HSE06 hybrid DFT run on orthorhombic BaPtSe [Cmcm, no. 63] finished: volume of the unit cell = 347.9 Å³, number of atoms in the cell = 12
r2SCAN meta-GGA run on tetragonal K₂ZrF₄Br₂ [I4/mmm, no. 139] finished: volume of the unit cell = 436.9 Å³, number of atoms in the cell = 18
DFT (PBEsol) run on trigonal InAl₂P₃ [P3m1, no. 156] finished: volume of the unit cell (Z = 2) = 264.2 Å³
r2SCAN meta-GGA run on tetragonal TaVMn₂Sb₂ [P4̄m2, no. 115] finished: volume of the unit cell (Z = 1) = 111.4 Å³, volume per atom = 18.57 Å³
DFT (PBEsol) run on BeSiAs2 [Pna21] finished: volume of the unit cell = 299.5 Å³, number of atoms in the cell = 16
r2SCAN meta-GGA run on τ-Zr₂Ni₂₁B₆ finished: volume of the unit cell (116 atoms) = 1157 Å³, volume per atom = 9.970 Å³
r2SCAN meta-GGA run on ScTa3 [Fm-3m] finished: volume of the unit cell (Z = 4) = 302.4 Å³
PET-MAD-S 1.6 (machine-learned potential) run on monoclinic K₂LaBiSe₄ [P2/m, no. 10] finished: volume of the unit cell (8 atoms) = 252.1 Å³
r²SCAN+D3(BJ) run on hexagonal Rb₂AgAuSe₂ [P6̄m2, no. 187] finished: volume of the unit cell = 172.5 Å³, number of formula units Z = 1, volume per atom = 28.75 Å³
r²SCANh run on monoclinic SnGe₁₁N₁₆ [Pm, no. 6] finished: volume of the unit cell = 351.4 Å³, number of atoms in the cell = 28, volume per atom = 12.55 Å³
PET-OMat-S (machine-learned potential) run on tetragonal Cs₅KTe₂H₂ [I4/mmm, no. 139] finished: volume of the unit cell = 816.3 Å³, number of formula units Z = 2
DFT (PBEsol) run on hexagonal Ba₃RhC₃N₃ [P6₃/m, no. 176] finished: volume of the unit cell (20 atoms) = 418.9 Å³
r2SCAN meta-GGA run on monoclinic Ba₂AgUO₆ [C2/m, no. 12] finished: volume of the unit cell = 324.4 Å³, number of atoms in the cell = 20
rev-vdW-DF2 run on tetragonal Tl₂Pt₃O₄ [I4/mmm, no. 139] finished: volume of the unit cell (Z = 2) = 346.1 Å³, volume per atom = 19.23 Å³
DFT (PBEsol) run on orthorhombic Cr₂CoC [Pnma, no. 62] finished: volume of the unit cell (16 atoms) = 146.4 Å³
r2SCAN meta-GGA run on orthorhombic La₁₁Mg₉Ag₄ [Cmmm, no. 65] finished: volume of the unit cell (48 atoms) = 1427 Å³
DFT-LDA run on hexagonal Mn₃Fe₃Si₂ [P6̄m2, no. 187] (remark: doubtful) finished: volume of the unit cell (8 atoms) = 82.68 Å³
HISS run on orthorhombic Ti₂RuMoN₂ [Imm2, no. 44] finished: volume of the unit cell = 135.3 Å³, number of formula units Z = 2
BEEF-vdW run on As4Se3 [R-3m] finished: volume of the unit cell (hexagonal axes, Z = 3) = 518.0 Å³
PET-MAD-S 1.6+D3(BJ) (machine-learned potential) run on monoclinic K₂RbSc₃S₆ [Cm, no. 8] finished: volume of the unit cell = 555.8 Å³, number of atoms in the cell = 24
r2SCAN meta-GGA run on Cd2HfZrO6 [P4/mmm] finished: volume of the unit cell (10 atoms) = 136.4 Å³
DFT (PBEsol) run on monoclinic Sn₂GeSi₃P₈ [Pm, no. 6] finished: volume of the unit cell = 331.6 Å³, number of formula units Z = 1
DFT (PBEsol) run on monoclinic Pb₂UP₂O₁₀ [C2/m, no. 12] finished: volume of the unit cell (Z = 2) = 494.7 Å³, volume per atom = 16.49 Å³
r2SCAN meta-GGA run on trigonal NiPd₃Pt₄Bi₈ [P3̄m1, no. 164] finished: volume of the unit cell = 359.9 Å³, number of formula units Z = 1, volume per atom = 22.49 Å³
r2SCAN meta-GGA run on cubic Na₃AgO [Pm3̄m, no. 221] finished: volume of the unit cell (5 atoms) = 96.22 Å³
DFT-LDA run on cubic SrTiO3 [Pm-3m] finished: volume of the unit cell = 57.66 Å³, number of formula units Z = 1
r2SCAN meta-GGA run on Sr5Ag [C2/m] finished: volume of the unit cell = 568.8 Å³, number of atoms in the cell = 12
r2SCAN meta-GGA run on EuRh2 [Fd-3m] finished: volume of the unit cell = 437.4 Å³, number of atoms in the cell = 24
rev-vdW-DF2 run on body-centered cubic Au finished: volume of the unit cell (2 atoms) = 35.28 Å³
DFT (PBEsol) run on orthorhombic NbW₃ [Cmmm, no. 65] finished: volume of the unit cell (8 atoms) = 128.4 Å³, volume per atom = 16.06 Å³
r2SCAN meta-GGA run on rhombohedral Mo₃N₂ [R3̄m, no. 166] finished: volume of the unit cell (hexagonal axes) = 168.0 Å³, number of formula units Z = 3
r2SCAN meta-GGA run on Mg2Zn3Te2O3 [P1] finished: volume of the unit cell = 173.5 Å³, number of atoms in the cell = 10